Calculated properties

AlAsPTl [P-4m2, no. 115] | PET-OMAD-S (machine-learned potential) | unit cell volume (8 atoms) 198.4 Å³
AgAlMg2S4 [I-42m, no. 121] | HSE06+D3 | unit cell volume (16 atoms) 338.7 Å³
Ca2Rh [Fm-3m, no. 225] | r²SCAN | unit cell volume (12 atoms) 325.4 Å³
Co2HfGe2 [Fmmm] | r²SCAN | unit cell volume (Z = 4) 283.3 Å³
CaCrCoC2 [I-4m2] | PBEsol | unit cell volume (Z = 2) 119.7 Å³
Ag3BrI2 [Imm2, no. 44] | MS-PBEl | unit cell volume (Z = 2) 413.2 Å³ | volume per atom 34.43 Å³
Ge3PTa4 [R-3m, no. 166] | optPBE-vdW | unit cell volume (hexagonal axes) 429.1 Å³ | number of formula units Z 3 | volume per atom 17.88 Å³
TiO2 (titania) [Fd-3m, no. 227] | LDA | unit cell volume (24 atoms) 565.9 Å³
LaS6Sb3 [P21/m, no. 11] | r²SCAN+rVV10 | unit cell volume 511.2 Å³ | number of atoms in the cell 20
Ag3InSc4 [R-3m, no. 166] | r²SCAN | unit cell volume (hexagonal axes) 493.7 Å³ | number of atoms in the cell 24
BiBrISb [C2/m, no. 12] | r²SCAN+D4 | unit cell volume (Z = 4) 599.0 Å³ | volume per atom 37.44 Å³
L11 CuPt | r²SCAN | unit cell volume (hexagonal axes, 6 atoms) 81.66 Å³ | volume per atom 13.61 Å³
C3Fe17Sc2 [R-3m, no. 166] | PBEsol | unit cell volume (hexagonal axes) 731.4 Å³ | number of atoms in the cell 66 | volume per atom 11.08 Å³
GeLaPd3 [Imma, no. 74] | SOGGA | unit cell volume 382.1 Å³ | number of formula units Z 4
Ba2NiO6Os [P-3m1, no. 164] | r²SCAN | unit cell volume (Z = 3) 399.6 Å³
FeMnO6Y2 [P21/c, no. 14] | r²SCAN+U | unit cell volume 226.0 Å³ | number of atoms in the cell 20